When an Al substitutional on Ge in Cu2CdGeTe4 in I-42m is calculated with r2SCAN+rVV10 with HSE06 band edges, the transition level above valence band (0/-1) is 0.04 eV and the transition level below conduction band (0/-1) is 0.65 eV.

When Li2YSbTeSe3 in Pm is calculated with r2SCAN, the volume is 24.9 Å³/atom.